Within r²SCAN+rVV10, monoclinic La2HCl3 [No. 12] is found to have an electric field gradient Vzz at H of 0.077 ×10²¹ V/m², a η of the EFG at H of 0.29, a magnitude of CQ(H) of 0.0053 MHz and a max. NQR freq. (H) of 0.0044 MHz. orthorhombic Ag2Au3Ge [No. 65] was studied in r²SCAN, where its electric field gradient Vzz at Ag equals -0.76 ×10²¹ V/m², its η of the EFG at Ag equals 0.84, its electric field gradient Vzz at Ge equals -3.27 ×10²¹ V/m², its η of the EFG at Ge equals 0.51, its magnitude of CQ(Ge) equals 15.5 MHz and its max. NQR freq. (Ge) equals 2.52 MHz. Within r²SCAN, monoclinic CsRb2KV2O7 [No. 12] is found to have an electric field gradient Vzz at V of 3.93 ×10²¹ V/m², a η of the EFG at V of 0.29, a magnitude of CQ(V) of 4.94 MHz and a max. NQR freq. (V) of 1.05 MHz. tetragonal Hf4GaP [No. 97] was studied in r²SCAN, where its electric field gradient Vzz at Hf equals -11.4 ×10²¹ V/m², its η of the EFG at Hf equals 0.89, its magnitude of CQ(Hf) equals 929 MHz, its max. NQR freq. (Hf) equals 182 MHz, its electric field gradient Vzz at Ga equals 14.2 ×10²¹ V/m² and its η of the EFG at Ga equals 0.00. orthorhombic CaFeGaO4 [No. 63] was studied in r²SCAN+U, where its electric field gradient Vzz at Ca equals 2.10 ×10²¹ V/m², its η of the EFG at Ca equals 0.82, its magnitude of CQ(Ca) equals 2.07 MHz, its max. NQR freq. (Ca) equals 0.411 MHz, its electric field gradient Vzz at Fe equals -6.08 ×10²¹ V/m² and its η of the EFG at Fe equals 0.96. hexagonal MoNi3Pt3 [No. 176] was studied in r²SCAN, where its electric field gradient Vzz at Mo equals 1.67 ×10²¹ V/m², its η of the EFG at Mo equals 0.00, its magnitude of CQ(Mo) equals 0.888 MHz, its max. NQR freq. (Mo) equals 0.266 MHz and its η of the EFG at Ni equals 1. Within r²SCAN, monoclinic Ca3PdAu [No. 14] is found to have an electric field gradient Vzz at Pd of 5.65 ×10²¹ V/m², a η of the EFG at Pd of 0.92, a magnitude of CQ(Pd) of 90.1 MHz and a max. NQR freq. (Pd) of 24.2 MHz. tetragonal EuV2PoO8 [No. 119] was studied in r²SCAN, where its electric field gradient Vzz at Po equals -1.91 ×10²¹ V/m² and its η of the EFG at Po equals 0.00. Within r²SCAN, hexagonal LiPt [No. 187] is found to have an electric field gradient Vzz at Li of -0.23 ×10²¹ V/m², a η of the EFG at Li of 0.00, a magnitude of CQ(Li) of 0.224 MHz and a max. NQR freq. (Li) of 0.112 MHz. Within r²SCAN, orthorhombic LaPdZnAl2 [No. 44] is found to have an electric field gradient Vzz at La of 8.41 ×10²¹ V/m², a η of the EFG at La of 0.27, a magnitude of CQ(La) of 41.9 MHz, a max. NQR freq. (La) of 8.91 MHz, an electric field gradient Vzz at Pd of 1.71 ×10²¹ V/m² and a η of the EFG at Pd of 0.35. Within r²SCAN, Li2(OH)Cl [Pnma] is found to have an electric field gradient Vzz at Li of 0.181 ×10²¹ V/m², a η of the EFG at Li of 0.92, a magnitude of CQ(Li) of 0.175 MHz, a max. NQR freq. (Li) of 0.099 MHz, an electric field gradient Vzz at O of 12.4 ×10²¹ V/m² and a η of the EFG at O of 0.06. hexagonal LaYGa6 [No. 187] was studied in r²SCAN, where its electric field gradient Vzz at La equals -1.45 ×10²¹ V/m², its η of the EFG at La equals 0.00, its magnitude of CQ(La) equals 7.21 MHz, its max. NQR freq. (La) equals 1.55 MHz, its electric field gradient Vzz at Y equals -0.86 ×10²¹ V/m² and its η of the EFG at Y equals 0.00.